DFT results

Ba3As4 [Fdd2]; r2SCAN+rVV10; n(Ba 5p) per atom summed over filled states: 6.0; occupied Ba 5p band center relative to the valence band maximum: -13.26 eV; n(As 4s) per atom summed over filled states: 1.8; occupied As 4s band center relative to the valence band maximum: -9.98 eV; n(As 4p) per atom summed over filled states: 4.2; occupied As 4p band center relative to the valence band maximum: -2.02 eV
trigonal HfTaS2Te2 [#156]; MS-PBEl (remark: doubtful: it includes the strain energy of another functional's geometry); ΔE_f: -0.85 eV/atom
Ta (111)/monolayer SnS junction; r2SCAN+rVV10 (remark: the sheet didn't stay whole); W_ad (unrelaxed): 5.349 J/m²; vertical separation d_z at the interface: 1.524 angstrom; contact work function: 3.917 eV; VL shift on addition of the two-dimensional layer: 0.558 eV
triclinic C3H5NO2 [#2]; rVV10; hole eff. mass (directional harmonic avg.): 2.966 m_e
Al2SbAs [P-4m2], holes; PBEsol on HSE06 bands + spin-orbit coupling; multivalley density of states effective mass (300 K): 0.32 m_e; effective density of states N_eff at 300 K: 0.46 ×10¹⁹ per cm³; modelled thermopower at 300 K for a carrier density of 1 × 10¹⁸ cm⁻³: 310 uV/K; modeled maximum power factor at 300 K: 14 μW/(cm K²); high-frequency dielectric constant: 9.40; ε_s: 11.1
rhombohedral ordered In1.5Al0.5O3 [#148], In-on-Al antisite defect, 3b (0 0 0.5), allowed μ_i giving the lowest defect E_form; r2SCAN with HSE06 band edges; formation energy (charge 0, Fermi level at VBM): 0.44 eV
orthorhombic Ni2Pt5Si [#55]; r²SCAN; mean atoms-in-molecules (AIM) basin volume for Ni: 9.7 Å^3; mean atoms-in-molecules (AIM) basin volume for Pt: 16.7 Å^3; mean atoms-in-molecules (AIM) basin volume for Si: 8.1 Å^3
tetragonal YCo2P2 [#129]; r2SCAN + spin-orbit coupling; magnetic polarization J (spin only): 0.12 T
tetragonal SrVNiAs2 [#119]; GGA-PBEsol (remark: without LO-TO splitting); highest Γ-point phonon frequency: 323 cm^-1
rhombohedral InGa2AlO6 [#148]; r2SCAN+D3(BJ)-ATM; static k value: 13.0
GeB4O7 [Pmn21], electrons; r2SCAN + spin-orbit coupling; Seebeck coefficient S at T = 300 K and doping concentration 1e+18 cm⁻³: -477 uV/K; Seebeck coefficient S at T = 300 K and doping concentration 1e+19 cm⁻³: -282 uV/K; Seebeck coefficient S at T = 300 K and doping concentration 1e+20 cm⁻³: -114 uV/K; Seebeck coefficient S at T = 300 K and doping concentration 1e+21 cm⁻³: -23 uV/K
triclinic Li3Ag3P2S8 [#1]; r²SCAN; energy above hull (E_hull): 1 meV per atom; E_coh per atom: 3.41 eV/atom; D_calc: 3.36 g/cm^3
hexagonal ScCuGe [#189], mobile electrons; HSE06 + spin-orbit coupling; Seebeck coefficient S at T = 600 K and doping concentration 1e+18 cm⁻³: -20 uV/K; Seebeck coefficient S at T = 600 K and doping concentration 1e+19 cm⁻³: -21 uV/K; Seebeck coefficient S at T = 600 K and doping concentration 1e+20 cm⁻³: -21 uV/K; Seebeck coefficient S at T = 600 K and doping concentration 1e+21 cm⁻³: -12 uV/K
triclinic ZnAl3AsTe4 [#1]; GGA-PBEsol (remark: doubtful); m_e*: 0.34 m_e
monoclinic praseodymium niobate [#15], at a temperature of 600 K; r²SCAN; phonon frequency below which 50% of the heat is carried: 72 cm^-1; phonon frequency below which 90% of the heat is carried: 374 cm^-1
BiPO4 [Cmcm], (100) surface, 7.0 Å film; GGA-PBEsol; surface ionization potential (IP): 7.31 eV
Ta2O5 [I4/mmm]; GGA-PBEsol; m_e*: 0.51 m_e
Hf2NiRh [P21/m]; r²SCAN; width of the hyperbolic region: 0.00 eV; mean interband ε″ (800–2500 nm): 41
tetragonal HgZnGeS4 [#82]; HSE06; theoretical bandgap energy: 2.40 eV
monoclinic BiIn3S4 [#9], Sn incorporated on the In sublattice, on the 4a site, fractional coordinates 0.03, 0.39, 0.78; HSE06; trap level E_t − E_v (1+/0): 1.19 eV; trap depth E_c − E_t (1+/0): 0.01 eV
orthorhombic C4H4ClN3 [#64]; r2SCAN+rVV10; m_e*: 1.90 m_e
cubic Sc3Ga5O12 [#230]; evGW0 from r2SCAN; evGW0 direct band gap: 6.71 eV
monoclinic BaRhZn3 [#12]; r²SCAN; avg. Bader charge (Ba): 1.21 e; avg. Bader charge (Rh): -0.98 e; avg. Bader charge (Zn): -0.08 e
Fe3Cr3W8N16 [R-3m], gap: HSE06, wavelength: 248, period: 100, width: 30, height: 150; Meep, on r2SCAN; extinction ratio of the wire grid at 248 nm: 42.2 dB; transmission of the wire grid at 248 nm: 40 %
RbAsSe3 [P21]; r2SCAN+rVV10; m_h* at 6° from [101]: 0.97 m_e; hole mass along the b-axis: 1.2 m_e; m_h* at 22° from [10−1]: 5.0 m_e
LaNi2 (100) on AlN (11-20); r2SCAN+rVV10 (remark: this method failed a lab check: work of separation); interface separation energy: 2.30 J/m²
Sr2PdGa3 [Pmm2]; r²SCAN; volume per atom: 25.2 Å³/atom
β-chromium(III) phosphate; r2SCAN+U; nearest-neighbour bond length d(P–O): 1.51 angstrom; nearest-neighbour bond length d(Cr–O): 1.93 angstrom
monoclinic Sc6As2S [#12]; r²SCAN; 3d-projected local density of states at the Fermi level per eV per scandium atom: 0.80; 4s-projected local density of states at the Fermi level per eV per arsenic atom: 0.005; 4p-projected local density of states at the Fermi level per eV per arsenic atom: 0.054; 3p-projected local density of states at the Fermi level per eV per sulfur atom: 0.032
cubic germanium diarsenide [#205]; GGA-PBEsol; volume per atom: 20.4 Å³/atom
tetragonal BaCu2O4 [#88]; r²SCAN; position of the strongest Raman peak: 441 cm^-1; area percentage of the strongest Raman peak: 24; Raman scattering efficiency S of the strongest mode: 2100 ×10⁻⁹ per cm per sr; Raman scattering efficiency integrated over the whole spectrum: 9000 ×10⁻⁹ per cm per sr; mean ε_∞: 8.25
monoclinic tribarium tungstate [#14], N incorporated on the O sublattice (site 1 of 3), doped with 8.33% nitrogen; optB86b-vdW (remark: doubtful); theoretical widest band gap in the vicinity of the Fermi level: 1.448 eV